First-principles data

Nb1 O4 Ti1 (I-4m2, #119)
functional: DFT-LDA
net magnetisation: 0.54 μB per formula unit

Fe1 Y4 Zn3 (P4/mmm, #123)
functional: DFT (PBEsol)
remark: another spin order may be lower
magnetic moment per formula unit: 1.00 μB

YZrIn2 (P4/mmm)
functional: DFT (r2SCAN)
magnetic moment per formula unit: 0.00 μB

Mg1 Sc1 Si1 (Pnma, #62)
functional: DFT (PBE)
total spin moment: 0.00 μB per formula unit